{"formula": "Pd₄GeSi₃", "sg": "Pm, no. 6", "xc": "PET-OMat-S (machine-learned potential)", "unit-cell volume [Å³]": 123.7, "number of formula units Z": 1}
{"formula": "LaNiCuGaSn", "sg": "P4/nmm, no. 129", "xc": "r2SCAN", "unit-cell volume [Å³]": 192.6, "number of atoms in the cell": 10}
{"formula": "MgFeB₄", "sg": "Pbam, no. 55", "xc": "r2SCAN", "unit-cell volume [Å³]": 203.3, "number of atoms in the cell": 24}
{"formula": "Pb2Sn4Se5Te", "sg": "P3m1", "xc": "MACE-MPA-0 (machine-learned potential)", "unit-cell volume [Å³]": 352.0, "number of formula units Z": 1}
{"formula": "MgSnO₂", "sg": "P-6m2, no. 187", "xc": "PBEsol", "unit-cell volume [Å³]": 61.55, "number of formula units Z": 1}
{"formula": "AlInGa₄As₆", "sg": "C222, no. 21", "xc": "PET-MAD-S 1.6 (machine-learned potential)", "unit-cell volume (24 atoms) [Å³]": 569.1}
{"formula": "LaN", "sg": "P6₃/mmc, no. 194", "xc": "PBEsol", "unit-cell volume [Å³]": 83.76, "number of formula units Z": 2}
{"formula": "Zr₅Ru₄Pd", "sg": "P4/mmm, no. 123", "xc": "r2SCAN", "unit-cell volume (Z = 1) [Å³]": 176.0, "volume per atom [Å³]": 17.60}